Computed values

hexagonal Laves phase zirconium dialuminide
functional: optB86b-vdW
volume of the unit cell (Z = 4): 210.5 Å³

CdPbBi2 (I-42d, #122)
functional: HSE06 hybrid DFT
unit cell volume: 635.5 Å³
number of atoms in the cell: 16

SrIrNiBiSb (P4/nmm)
functional: DFT (PBEsol)
unit cell volume: 215.4 Å³
number of atoms in the cell: 10

Sc3CoAl3Ge2 (P-62m, #189)
functional: SCAN+rVV10
unit cell volume (9 atoms): 149.1 Å³

TiPdGe (P-62m, #189)
functional: DFT (PBEsol)
unit cell volume (Z = 3): 137.2 Å³
volume per atom: 15.25 Å³

V2FeIr9 (P4/mmm, #123)
functional: r2SCAN meta-GGA
remark: not the ground state
unit cell volume: 165.9 Å³
number of formula units Z: 1

Y2CO (R-3m, #166)
functional: BLYP
unit cell volume (hexagonal axes): 192.3 Å³
number of atoms in the cell: 12

Mg5Cd (P-62m, #189)
functional: PET-MAD-S 1.6 (machine-learned potential)
cell volume: 131.3 Å³
number of atoms in the cell: 6

RbPt5Ge2 (Immm)
functional: r2SCAN meta-GGA
cell volume: 292.0 Å³
number of atoms in the cell: 16
volume per atom: 18.25 Å³

PdAl (P213)
functional: MEAM (force field)
volume of the unit cell: 108.4 Å³
number of atoms in the cell: 8

Ti7AlN2 (Fm-3m, #225)
functional: DFT (PBEsol)
cell volume (40 atoms): 554.5 Å³

BaMgS2 (P4/mmm, #123)
functional: DFT (PBE)
cell volume: 108.7 Å³
number of formula units Z: 1

MgZnSSe (Pmm2)
functional: mBEEF
unit cell volume: 92.47 Å³
number of formula units Z: 1

Y2AuAg3 (P4mm)
functional: r2SCAN meta-GGA
volume of the conventional unit cell (6 atoms): 126.8 Å³

gallium nitride (P42/mnm, #136)
functional: r2SCAN meta-GGA
unit cell volume: 95.68 Å³
number of atoms in the cell: 8

Nb2PtTe6 (C2/m, #12)
functional: r2SCAN+rVV10
unit cell volume: 491.8 Å³
number of atoms in the cell: 18

ScGeIO6 (P312, #149)
functional: DFT (PBEsol)
remark: doubtful: the cell's symmetry or starting geometry may have kept it from a lower structure
volume of the conventional unit cell: 115.8 Å³
number of atoms in the cell: 9
volume per atom: 12.87 Å³

iron(II) tantalate (C2/m, #12)
functional: MACE-MPA-0 (machine-learned potential)
unit-cell volume: 231.8 Å³
number of formula units Z: 2

MgZrN2 (R-3m)
functional: r2SCAN meta-GGA
unit-cell volume (hexagonal axes, Z = 3): 137.6 Å³

Cs2TeCl4Br2 (I4/mmm, #139)
functional: WC
unit cell volume (Z = 2): 588.3 Å³

BaAu (P63/mmc)
functional: r2SCAN meta-GGA
unit cell volume (4 atoms): 139.3 Å³

LiGaGe (F-43m, #216)
functional: optB88-vdW
unit-cell volume (Z = 4): 223.5 Å³

BaHfAs2 (R-3m, #166)
functional: OFR2
cell volume (hexagonal axes, Z = 3): 309.3 Å³

hafnium oxide (Pbca, #61)
functional: DFT (PBE)
unit cell volume (Z = 8): 280.1 Å³

CaGeF6 (R-3m)
functional: SevenNet-0 (machine-learned potential)
cell volume V (hexagonal axes, 24 atoms): 293.4 Å³
volume per atom: 12.22 Å³

Rb2Cs2PCl (R-3m, #166)
functional: DFT-LDA
cell volume (hexagonal axes): 746.2 Å³
number of atoms in the cell: 18
volume per atom: 41.45 Å³

Ti6PtZnN2 (Fm-3m)
functional: r2SCAN meta-GGA
unit cell volume: 544.8 Å³
number of formula units Z: 4

Cd2HgS3 (I-4m2, #119)
functional: SevenNet-0 (machine-learned potential)
unit-cell volume (12 atoms): 318.7 Å³

InCuSc2O4 (P-6m2, #187)
functional: PBE+U
unit cell volume: 111.3 Å³
number of atoms in the cell: 8

K7NaZn2O6 (P-1, #2)
functional: r2SCAN meta-GGA
cell volume V: 595.2 Å³
number of formula units Z: 2
volume per atom: 18.60 Å³

Si3As4 (I-42m, #121)
functional: r2SCAN meta-GGA
cell volume V: 305.6 Å³
number of atoms in the cell: 14

CrMoN2 (P3m1, #156)
functional: TPSS
cell volume (16 atoms): 147.0 Å³
volume per atom: 9.188 Å³